AlCNiRh2 (P4/mmm) by SCAN+rVV10 => conventional cell volume (Z = 1) 59.41 Å³